DFT results

1. Ba4HfAs4 (P42/nmc, no. 137): r2SCAN+rVV10 average vibrational frequency of the barium atoms 78 cm-1, average vibrational frequency of the hafnium atoms 130 cm-1, average vibrational frequency of the arsenic atoms 129 cm-1
2. MoB (I41/amd): r2SCAN meta-GGA average vibrational frequency of the molybdenum atoms 221 cm-1, average vibrational frequency of the boron atoms 566 cm-1
3. Sr7Zr(BO3)6 (R-3): r2SCAN meta-GGA average vibrational frequency of the strontium atoms 131 cm-1, average vibrational frequency of the zirconium atoms 238 cm-1, average vibrational frequency of the boron atoms 896 cm-1, average vibrational frequency of the oxygen atoms 456 cm-1
4. NbO2 (C2/m): r2SCAN meta-GGA mean vibrational frequency 366 cm-1, first-moment Debye temperature 702 K, largest phonon band gap 136 cm-1, vibrational energy at 0 K 68.1 meV atom⁻¹, constant-volume specific heat capacity at 298 K 0.456 kJ/(kg K); vs expt.: NbO2 (tetragonal, I41/a): Debye temperature 594.8 K (296 K, from elastic constants, Hill average of measured single-crystal constants)